DFT results

Q: What does WC give for Pt3Ni (P4/mmm)?
A: The net moment is 1.33 μB per formula unit.

Q: What does r2SCAN+U give for Ca4Ni4CrO3(PO4)(P2O7)3 (P1, no. 1)?
A: The total magnetic moment per formula unit is 0.00 μB.

Q: What does r²SCAN give for CuSnF7 (I4mm, no. 107)?
A: The magnetic moment is 0.00 μB per formula unit.

Q: What does r²SCAN give for A15 Nb3Sn (Pm-3n, no. 223) (remark: the magnetic order is undecided)?
A: The net magnetic moment is 0.5 μB/formula unit.